DFT results

Crystal; Symmetry; Functional; Result
tungsten trioxide; P2_1/c, no. 14; r2SCAN; "cell volume V 212.5 Å³; number of formula units Z 4"
ZnGeH6; Imma, no. 74; PET-OMat-S (machine-learned potential); volume of the conventional unit cell (Z = 4) 410.2 Å³
CsBiSeTe; R3m; LDA; unit-cell volume (hexagonal axes, Z = 3) 418.9 Å³
TaNiSi4; R-3m, no. 166; PBEsol; "cell volume V (hexagonal axes, 18 atoms) 263.6 Å³; volume per atom 14.64 Å³"